Simulation summary

Crystal & Space group & Method & Result \\
\hline
Ag2SbTe5 & P-1 & r2SCAN+rVV10 & states at the Fermi level per eV per atom of its element (Ag 4d) 0.013; states at the Fermi level per eV per atom of its element (Sb 5s) 0.044; states at the Fermi level per eV per atom of its element (Sb 5p) 0.41; states at the Fermi level per eV per atom of its element (Te 5s) 0.028; states at the Fermi level per eV per atom of its element (Te 5p) 0.35 \\
Au1 Pd8 Zn2 & C2/m, no. 12 & r2SCAN & states at the Fermi level per eV per atom of its element (Pd 4d) 0.80; states at the Fermi level per eV per atom of its element (Au 5d) 0.23; states at the Fermi level per eV per atom of its element (Zn 3d) 0.007 \\
TaPd4Cu & C2/m & r2SCAN & states at the Fermi level per eV per atom of its element (Ta 5d) 0.82; states at the Fermi level per eV per atom of its element (Pd 4d) 0.21; states at the Fermi level per eV per atom of its element (Cu 3d) 0.13 \\
Pd1 Pt1 Ti1 Zn1 & F$\bar{4}$3m, no. 216 & r2SCAN & states at the Fermi level per eV per atom of its element (Ti 3d) 1.22; states at the Fermi level per eV per atom of its element (Pd 4d) 0.35; states at the Fermi level per eV per atom of its element (Pt 5d) 0.41; states at the Fermi level per eV per atom of its element (Zn 3d) 0.007 \\
Pt7 Sr2 & R$\bar{3}$m, no. 166 & r2SCAN & states at the Fermi level per eV per atom of its element (Sr 4d) 0.12; states at the Fermi level per eV per atom of its element (Pt 5d) 0.46 \\
Cu1 S1 Se1 & P2$_{1}$3, no. 198 & r2SCAN & states at the Fermi level per eV per atom of its element (Cu 3d) 0.49; states at the Fermi level per eV per atom of its element (Se 4p) 0.60; states at the Fermi level per eV per atom of its element (S 3p) 0.44 \\
In1 S2 Zr1 & R$\bar{3}$m, no. 166 & r2SCAN+rVV10 & states at the Fermi level per eV per atom of its element (In 5s) 0.13; states at the Fermi level per eV per atom of its element (In 5p) 0.48; states at the Fermi level per eV per atom of its element (Zr 4d) 0.86; states at the Fermi level per eV per atom of its element (S 3p) 0.11 \\
As1 Bi1 Ca2 Ga1 & P2$_{1}$/m, no. 11 & r2SCAN+rVV10 & states at the Fermi level per eV per atom of its element (As 4p) 0.24 \\
Ir1 Mn3 Nb2 & P6$_{3}$/mmc, no. 194 & r2SCAN & states at the Fermi level per eV per atom of its element (Nb 4d) 0.90; states at the Fermi level per eV per atom of its element (Mn 3d) 0.41; states at the Fermi level per eV per atom of its element (Ir 5d) 0.33 \\
Co2Ni & Pnma & r2SCAN & states at the Fermi level per eV per atom of its element (Co 3d) 0.76; states at the Fermi level per eV per atom of its element (Ni 3d) 0.71 \\
Ce2RhIn8 & P4/mmm & r2SCAN & states at the Fermi level per eV per atom of its element (Ce 5d) 0.47; states at the Fermi level per eV per atom of its element (Ce 4f) 0.91; states at the Fermi level per eV per atom of its element (Rh 4d) 0.35; states at the Fermi level per eV per atom of its element (In 5s) 0.059; states at the Fermi level per eV per atom of its element (In 5p) 0.24 \\
Pd1 Pt3 Sb2 & C2/m, no. 12 & r2SCAN & states at the Fermi level per eV per atom of its element (Pd 4d) 0.20; states at the Fermi level per eV per atom of its element (Pt 5d) 0.26; states at the Fermi level per eV per atom of its element (Sb 5s) 0.083; states at the Fermi level per eV per atom of its element (Sb 5p) 0.29 \\
Ca2 Pd6 Sn1 & C2/m, no. 12 & r2SCAN & states at the Fermi level per eV per atom of its element (Ca 3d) 0.14; states at the Fermi level per eV per atom of its element (Pd 4d) 0.17; states at the Fermi level per eV per atom of its element (Sn 5s) 0.043; states at the Fermi level per eV per atom of its element (Sn 5p) 0.35 \\
Al1 Mn1 Zn2 & P4/mmm, no. 123 & r2SCAN & states at the Fermi level per eV per atom of its element (Mn 3d) 0.57; states at the Fermi level per eV per atom of its element (Zn 3d) 0.009; states at the Fermi level per eV per atom of its element (Al 3p) 0.25 \\
Ag1 Al1 Mg5 & C2/c, no. 15 & r2SCAN & states at the Fermi level per eV per atom of its element (Ag 4d) 0.039; states at the Fermi level per eV per atom of its element (Al 3p) 0.42 \\
SrCuRuO5 & C2/c & r2SCAN+U & states at the Fermi level per eV per atom of its element (Sr 4d) 0.048; states at the Fermi level per eV per atom of its element (Cu 3d) 0.29; states at the Fermi level per eV per atom of its element (Ru 4d) 1.06; states at the Fermi level per eV per atom of its element (O 2p) 0.38 \\
Bi1 O4 Pd2 & I4$_{1}$/a, no. 88 & r2SCAN & states at the Fermi level per eV per atom of its element (Bi 6s) 0.20; states at the Fermi level per eV per atom of its element (Bi 6p) 0.036; states at the Fermi level per eV per atom of its element (Pd 4d) 0.95; states at the Fermi level per eV per atom of its element (O 2p) 0.39 \\
La3PtIn & P21/m & r2SCAN & states at the Fermi level per eV per atom of its element (La 5d) 1.24; states at the Fermi level per eV per atom of its element (La 4f) 0.13; states at the Fermi level per eV per atom of its element (Pt 5d) 0.11; states at the Fermi level per eV per atom of its element (In 5s) 0.034; states at the Fermi level per eV per atom of its element (In 5p) 0.38 \\
VRh6Ga5 & Cmmm & r2SCAN & states at the Fermi level per eV per atom of its element (V 3d) 0.72; states at the Fermi level per eV per atom of its element (Rh 4d) 0.37; states at the Fermi level per eV per atom of its element (Ga 4s) 0.014; states at the Fermi level per eV per atom of its element (Ga 4p) 0.13 \\
Cu1 In1 Mg1 Ti1 & P4mm, no. 99 & r2SCAN & states at the Fermi level per eV per atom of its element (Ti 3d) 0.95; states at the Fermi level per eV per atom of its element (Cu 3d) 0.084; states at the Fermi level per eV per atom of its element (In 5s) 0.063; states at the Fermi level per eV per atom of its element (In 5p) 0.25 \\
Na3 Pa1 Se6 Zr2 & P$\bar{1}$, no. 2 & r2SCAN & states at the Fermi level per eV per atom of its element (Pa 6d) 0.28; states at the Fermi level per eV per atom of its element (Pa 5f) 0.92; states at the Fermi level per eV per atom of its element (Zr 4d) 0.65; states at the Fermi level per eV per atom of its element (Se 4p) 0.039 \\
AgCu2AlSe4 & I-42m & r2SCAN & states at the Fermi level per eV per atom of its element (Ag 4d) 0.43; states at the Fermi level per eV per atom of its element (Cu 3d) 0.84; states at the Fermi level per eV per atom of its element (Al 3p) 0.068; states at the Fermi level per eV per atom of its element (Se 4p) 1.00 \\
Hf3 Zn5 & Cmcm, no. 63 & r2SCAN & states at the Fermi level per eV per atom of its element (Hf 5d) 1.06; states at the Fermi level per eV per atom of its element (Zn 3d) 0.019 \\
Y10SiSb5 & Pmc21 & r2SCAN+rVV10 & states at the Fermi level per eV per atom of its element (Y 4d) 0.94; states at the Fermi level per eV per atom of its element (Si 3p) 0.13; states at the Fermi level per eV per atom of its element (Sb 5s) 0.007; states at the Fermi level per eV per atom of its element (Sb 5p) 0.079 \\
ZrTi2NiPd3As4 & Pm & r2SCAN & states at the Fermi level per eV per atom of its element (Zr 4d) 0.26; states at the Fermi level per eV per atom of its element (Ti 3d) 0.37; states at the Fermi level per eV per atom of its element (Ni 3d) 0.18; states at the Fermi level per eV per atom of its element (Pd 4d) 0.077; states at the Fermi level per eV per atom of its element (As 4s) 0.004; states at the Fermi level per eV per atom of its element (As 4p) 0.067 \\
Ca3 Co4 Ga4 & I$\bar{4}$3m, no. 217 & r2SCAN & states at the Fermi level per eV per atom of its element (Ca 3d) 0.13; states at the Fermi level per eV per atom of its element (Co 3d) 0.39; states at the Fermi level per eV per atom of its element (Ga 4s) 0.027; states at the Fermi level per eV per atom of its element (Ga 4p) 0.20 \\
Ca5 Mg6 Y1 & Immm, no. 71 & r2SCAN & states at the Fermi level per eV per atom of its element (Ca 3d) 0.72; states at the Fermi level per eV per atom of its element (Y 4d) 1.75 \\
Hf2ZrPd4As4 & Pm & r2SCAN & states at the Fermi level per eV per atom of its element (Hf 5d) 0.13; states at the Fermi level per eV per atom of its element (Zr 4d) 0.18; states at the Fermi level per eV per atom of its element (Pd 4d) 0.057; states at the Fermi level per eV per atom of its element (As 4s) 0.004; states at the Fermi level per eV per atom of its element (As 4p) 0.057 \\
LaMgAg2Al2 & P-3m1 & r2SCAN & states at the Fermi level per eV per atom of its element (La 5d) 1.50; states at the Fermi level per eV per atom of its element (La 4f) 0.076; states at the Fermi level per eV per atom of its element (Ag 4d) 0.076; states at the Fermi level per eV per atom of its element (Al 3p) 0.64 \\
AgRh2F12 & P-1 & r2SCAN+rVV10 & states at the Fermi level per eV per atom of its element (Ag 4d) 0.24; states at the Fermi level per eV per atom of its element (Rh 4d) 0.57; states at the Fermi level per eV per atom of its element (F 2p) 0.093 \\
Pt2 Sc1 Sn1 & Fm$\bar{3}$m, no. 225 & r2SCAN & states at the Fermi level per eV per atom of its element (Sc 3d) 0.52; states at the Fermi level per eV per atom of its element (Pt 5d) 0.31; states at the Fermi level per eV per atom of its element (Sn 5s) 0.067; states at the Fermi level per eV per atom of its element (Sn 5p) 0.37 \\
Fe2 In1 Zr2 & Cmmm, no. 65 & r2SCAN & states at the Fermi level per eV per atom of its element (Zr 4d) 0.69; states at the Fermi level per eV per atom of its element (Fe 3d) 0.50; states at the Fermi level per eV per atom of its element (In 5s) 0.026; states at the Fermi level per eV per atom of its element (In 5p) 0.23 \\